Calculated properties

1. LuHO (space group Pnma): r2SCAN meta-GGA total magnetic moment 0.00 μB/formula unit
2. platinum gold chromium oxide (PtAu2CrO6) (space group Cccm): r2SCAN+U (remark: the magnetic order is undecided) total spin moment 2.39 μB per formula unit
3. HfVP (space group P-62m): DFT-LDA total magnetic moment 0.00 μB/formula unit
4. intermetallic La12Mg3Ni2 (space group I4/mmm): r2SCAN meta-GGA magnetic moment per formula unit 2.34 μB
5. Zr4CuGe (space group P4/mcc): r2SCAN meta-GGA net moment per formula unit 0.00 μB
6. HgTeO4 (space group P2/c): r2SCAN+rVV10 net magnetic moment 0.00 μB per formula unit
7. TmMoO4F (space group P21/c): r2SCAN+rVV10 (remark: 4f moments left out) total spin moment 0.00 μB per formula unit
8. lithium gold germanide (LiAuGe) (space group F-43m): DFT (PBE) total spin moment 0.00 μB per formula unit
9. Eu2Pd3 (space group Immm): HISS (remark: another spin order may be lower) magnetic moment 14.24 μB per formula unit
10. intermetallic K2CdPb (space group Cmcm): r2SCAN meta-GGA net magnetisation 0.00 μB per formula unit
11. tungsten chloride (WCl3) (space group P6_3/mcm): r2SCAN+U+rVV10 net moment 0.00 μB/formula unit
12. MnSc4Cr5ReO28 (space group P1): r2SCAN+rVV10 total magnetic moment 0.00 μB/formula unit
13. LaZnNS (space group Cmc2_1): r2SCAN+rVV10 magnetic moment 0.00 μB per formula unit
14. hafnium zirconium molybdenum oxide (HfZrMo2O8) (space group C222): BLYP (remark: another spin order may be lower) magnetic moment per formula unit 3.51 μB
15. intermetallic WMo2Co2 (space group I4mm): DFT (PBEsol) (remark: another spin order may be lower) total spin moment per formula unit 1.56 μB
16. Hf2ZrS6 (space group P-31m): DFT (PBE) total spin moment per formula unit 0.00 μB
17. niobium silicide (Nb4Si) (space group C2/m): r2SCAN meta-GGA net magnetisation per formula unit 0.00 μB
18. VSn2S5Se (space group P3m1): HISS (remark: another spin order may be lower) total magnetic moment 1.00 μB/formula unit
19. Li3Ti8Co8NiSn3Sb5 (space group R3m): r2SCAN+rVV10 net magnetisation per formula unit 0.00 μB
20. Y3O4Br (space group Cmcm): r2SCAN+rVV10 net magnetisation per formula unit 0.00 μB
21. Ca2ThSiN4 (space group I-42d): r2SCAN meta-GGA net magnetic moment 0.00 μB/formula unit
22. Y4Te2Se (space group R-3m): r2SCAN meta-GGA (remark: the magnetic order is undecided) total spin moment 1.36 μB/formula unit
23. Ca2CrO3I (space group P4/nmm): HSE06+D3(BJ) (remark: another spin order may be lower) magnetic moment 3.00 μB per formula unit
24. MgAlAsTe (space group R3m): r2SCAN+rVV10 magnetic moment per formula unit 0.00 μB